Calculations on Rb$_2$ZnNiF$_6$ (Fm-3m, No. 225) with HSE06 hybrid DFT yield a magnitude of the largest Ni magnetic moment within atomic spheres of 1.77 Bohr magnetons. With HSE06 hybrid DFT, we obtain for BiSnMoO$_6$ (P4$_2$nm, No. 102) a magnitude of the largest Mo magnetic moment within atomic spheres of 0.51 Bohr magnetons. With HSE06 hybrid DFT, we obtain for HgRhTeO6 (C2/c) a magnitude of the largest Rh magnetic moment within atomic spheres of 0.53 Bohr magnetons and a magnitude of the largest O magnetic moment within atomic spheres of 0.13 Bohr magnetons. Calculations on ZnCrSiO$_5$ (P-1, No. 2) with HSE06 hybrid DFT yield a magnitude of the largest Cr magnetic moment within atomic spheres of 1.73 Bohr magnetons. Calculations on FeZrF$_6$ (P-1, No. 2) with HSE06 hybrid DFT yield a magnitude of the largest Fe magnetic moment within atomic spheres of 3.49 Bohr magnetons. Calculations on K$_2$CoCr$_4$O$_{14}$·2H$_2$O (P-1, No. 2) with HSE06 hybrid DFT yield a magnitude of the largest Co magnetic moment within atomic spheres of 2.61 Bohr magnetons. Calculations on RbNiSbF$_6$ (P3, No. 143) with HSE06 hybrid DFT yield a magnitude of the largest Ni magnetic moment within atomic spheres of 1.74 Bohr magnetons. Calculations on CaFePoO6 (P-31c) with HSE06 hybrid DFT yield a magnitude of the largest Fe magnetic moment within atomic spheres of 3.33 Bohr magnetons and a magnitude of the largest O magnetic moment within atomic spheres of 0.12 Bohr magnetons.